First-principles data

Ba6PdP (C2/m) was studied in r²SCAN+rVV10, where its η_Q(P) equals 0.26.
Within r²SCAN, the (221) surface plane of Ni4PrRu (Cmmm, #65) is found to have an electron work function of 3.76 eV.